{"formula": "monoclinic Ba2 In2 O5", "sg": "P2_1/c", "xc": "DFT-PBEsol", "conventional cell volume [Å³]": 405.7, "number of formula units Z": 2}
{"formula": "cubic O1 Ti4", "sg": "Pm-3m", "xc": "DFT-PBEsol", "unit cell volume (5 atoms) [Å³]": 69.33}
{"formula": "tetragonal La3 Rh1 Zn2", "sg": "P4/mmm", "xc": "SG4", "unit cell volume (6 atoms) [Å³]": 144.7, "volume per atom [Å³]": 24.12}
{"formula": "NaLiZnSe2", "sg": "C2/m", "xc": "DFT-HSE06", "unit cell volume [Å³]": 449.1, "number of atoms in the cell": 20}
{"formula": "β-Ba3Ge4", "sg": "P42/mnm", "xc": "DFT-r2SCAN", "cell volume V (Z = 4) [Å³]": 905.5}
{"formula": "Sc4SbAs3O12", "sg": "R3m", "xc": "DFT-PBEsol", "unit cell volume (hexagonal axes) [Å³]": 864.2, "number of atoms in the cell": 60}
{"formula": "tetragonal I2 Rb1", "sg": "P4/mmm", "xc": "r²SCAN+rVV10", "unit cell volume (6 atoms) [Å³]": 284.2}
{"formula": "rhombohedral Cl1 O3 Rb1", "sg": "R3m", "xc": "BLYP", "remark": "it relaxed far from the starting structure", "conventional cell volume (hexagonal axes, Z = 3) [Å³]": 321.9}
{"formula": "orthorhombic Al1 As3 Bi1 Ga3", "sg": "Amm2", "xc": "DFT-PBEsol", "conventional cell volume [Å³]": 397.3, "number of atoms in the cell": 16}
{"formula": "orthorhombic In3 Sc3 Sn4", "sg": "Amm2", "xc": "DFT-r2SCAN", "unit cell volume [Å³]": 466.0, "number of atoms in the cell": 20}
{"formula": "monoclinic Al7 Cu4 O16 Si1", "sg": "P2/m", "xc": "r²SCAN+U", "unit cell volume [Å³]": 262.6, "number of atoms in the cell": 28}
{"formula": "rhombohedral S1 Sb2 Te2", "sg": "R-3m", "xc": "r²SCAN+rVV10", "unit-cell volume (hexagonal axes) [Å³]": 449.5, "number of atoms in the cell": 15}
{"formula": "tetragonal Ge4 Hf1 Ni2 Ta1", "sg": "P4mm", "xc": "DFT-r2SCAN", "cell volume V [Å³]": 121.8, "number of atoms in the cell": 8}
{"formula": "hexagonal Cl3 Gd3 O6 W1", "sg": "P6_3/m", "xc": "DFT-r2SCAN", "volume of the conventional unit cell (Z = 2) [Å³]": 382.7}
{"formula": "tetragonal Cr3 N4 Nb1", "sg": "P4/mmm", "xc": "MACE-MPA-0 (machine-learned potential)", "unit cell volume [Å³]": 76.04, "number of formula units Z": 1, "volume per atom [Å³]": 9.505}
{"formula": "rhombohedral In4 P4 Te1 Zn1", "sg": "R3m", "xc": "DFT-r2SCAN", "volume of the conventional unit cell (hexagonal axes, 30 atoms) [Å³]": 787.7, "volume per atom [Å³]": 26.26}
{"formula": "orthorhombic Ge1 O2", "sg": "Ima2", "xc": "DFT-PBEsol", "volume of the unit cell (24 atoms) [Å³]": 461.0}
{"formula": "rhombohedral Fe7 Hf4 Nb2", "sg": "R-3m", "xc": "DFT-r2SCAN", "volume of the conventional unit cell (hexagonal axes, 39 atoms) [Å³]": 596.3}
{"formula": "monoclinic Li1 S1 Sb1 Se1", "sg": "Pm", "xc": "DFT-r2SCAN", "unit cell volume [Å³]": 93.49, "number of formula units Z": 1}
{"formula": "trigonal Ba3 Bi2 O9 Te1", "sg": "P-3c1", "xc": "revPBE", "cell volume V (30 atoms) [Å³]": 522.3}
{"formula": "hexagonal Al1 Be1 Cu1 S7 Si2", "sg": "P6_1", "xc": "DFT-r2SCAN", "volume of the conventional unit cell (72 atoms) [Å³]": 1539, "volume per atom [Å³]": 21.37}
{"formula": "cubic Bi1 Co1 Ti1", "sg": "F-43m", "xc": "DFT-r2SCAN", "unit cell volume (12 atoms) [Å³]": 214.6}
{"formula": "trigonal In1 Se8 V6", "sg": "P-3", "xc": "DFT-r2SCAN", "volume of the unit cell [Å³]": 303.6, "number of formula units Z": 1}
{"formula": "monoclinic Nb1 O10 Ta3", "sg": "Pm", "xc": "DFT-PBE", "volume of the conventional unit cell (14 atoms) [Å³]": 197.8}
{"formula": "cubic B1 Cu3 Mg1", "sg": "Pm-3m", "xc": "DFT (LDA)", "volume of the unit cell [Å³]": 59.90, "number of atoms in the cell": 5}
{"formula": "RbY2CuS4", "sg": "Cmcm", "xc": "r²SCAN+rVV10", "volume of the conventional unit cell (Z = 4) [Å³]": 738.2}
{"formula": "monoclinic Nb2 Se4 Zn1", "sg": "C2/m", "xc": "DFT-r2SCAN", "unit cell volume (Z = 2) [Å³]": 282.8}
{"formula": "cubic Ca1 Ir4 Y1", "sg": "F-43m", "xc": "PET-MAD-S 1.6 (machine-learned potential)", "unit cell volume (Z = 4) [Å³]": 427.2}
{"formula": "hexagonal Na3Sb", "sg": "P6_3/mmc", "xc": "DFT-r2SCAN", "cell volume (8 atoms) [Å³]": 233.2, "volume per atom [Å³]": 29.15}
{"formula": "tetragonal Co1 Pd3", "sg": "I4/mmm", "xc": "DFT-HSE06", "unit-cell volume (8 atoms) [Å³]": 118.0}
{"formula": "cubic K1 Na1 Nb1 O6 Sb1", "sg": "F-43m", "xc": "DFT-PBE", "cell volume [Å³]": 508.8, "number of atoms in the cell": 40}
{"formula": "monoclinic Co3 Se4", "sg": "C2/m", "xc": "DFT-PBEsol", "unit cell volume [Å³]": 214.1, "number of formula units Z": 2, "volume per atom [Å³]": 15.29}